Computed values

r²SCAN gives cubic CaPtSi (P2₁3) an avg. Bader charge (Ca) of 1.44 e, an avg. Bader charge (Pt) of -2.38 e and an avg. Bader charge (Si) of 0.93 e.
r²SCAN predicts that La4GaSn3 (Pmm2) has an avg. Bader charge (La) of 1.30 e, an avg. Bader charge (Ga) of -1.18 e and an avg. Bader charge (Sn) of -1.33 e.
r²SCAN gives orthorhombic Y₃Ni₄Ge₄ (Immm) an avg. Bader charge (Y) of 1.66 e, an avg. Bader charge (Ni) of -0.38 e and an avg. Bader charge (Ge) of -0.87 e.
r²SCAN predicts that cubic MgNi (Fd3̄m) has an avg. Bader charge (Mg) of 1.42 e and an avg. Bader charge (Ni) of -1.42 e.
r²SCAN predicts that monoclinic SrZnAs₂O₇ (P2₁/c) has an avg. Bader charge (Sr) of 1.71 e, an avg. Bader charge (Zn) of 1.40 e, an avg. Bader charge (As) of 2.82 e and an avg. Bader charge (O) of -1.25 e.
r²SCAN gives tetragonal Mg₇Sn (I4/mmm) an avg. Bader charge (Mg) of 0.49 e and an avg. Bader charge (Sn) of -3.40 e.
r²SCAN predicts that tetragonal Nb₅Pd₄Si₄ (I4/m) has an avg. Bader charge (Nb) of 0.98 e, an avg. Bader charge (Pd) of -0.82 e and an avg. Bader charge (Si) of -0.41 e.
r²SCAN predicts that rhombohedral La₂Ir₃Ga (R3̄m) has an avg. Bader charge (La) of 1.41 e, an avg. Bader charge (Ir) of -1.05 e and an avg. Bader charge (Ga) of 0.33 e.
r²SCAN predicts that rhombohedral K₂SnTeO₆ (R3) has an avg. Bader charge (K) of 0.87 e, an avg. Bader charge (Sn) of 2.54 e, an avg. Bader charge (Te) of 3.37 e and an avg. Bader charge (O) of -1.27 e.
r²SCAN predicts that tetragonal CrPd₃Pt₄ (I4/mmm) has an avg. Bader charge (Cr) of 1.19 e, an avg. Bader charge (Pd) of 0.04 e and an avg. Bader charge (Pt) of -0.33 e.
r²SCAN gives tetragonal Ta₂Nb₅Sn (I4/mmm) an avg. Bader charge (Ta) of -0.08 e, an avg. Bader charge (Nb) of 0.21 e and an avg. Bader charge (Sn) of -0.89 e.
r²SCAN predicts that monoclinic Cs₆Ti₂O₇ (P2₁/c) has an avg. Bader charge (Cs) of 0.83 e, an avg. Bader charge (Ti) of 2.15 e and an avg. Bader charge (O) of -1.32 e.